Computed values

AgMn(PO4)2 (P21/c), temperature: 300; Boltzmann equation in r2SCAN+U (remark: without scattering by spins); average lattice thermal conductivity at 300 K from the Boltzmann transport equation with r2SCAN+U: 5.93 W/(m·K); smallest eigenvalue of the κ<sub>lat</sub> tensor (r2SCAN+U, T = 300 K): 3.09 W/(m·K); κ<sub>lat</sub> anisotropy (most conductive over least conductive direction) at T = 300 K calculated with r2SCAN+U: 2.43
cubic Hg<sub>2</sub>Ni<sub>3</sub>TeO<sub>8</sub> (P4<sub>3</sub>32, No. 212), temperature: 300; Boltzmann equation in r2SCAN+U (remark: without scattering by spins); average lattice thermal conductivity at 300 K from the Boltzmann transport equation with r2SCAN+U: 1.07 W/(m·K); lowest directional κ<sub>L</sub> at 300 K (r2SCAN+U, phonon BTE): 1.07 W/(m·K); lattice thermal conductivity anisotropy κ<sub>max</sub>/κ<sub>min</sub> at 300 K (r2SCAN+U, BTE): 1.00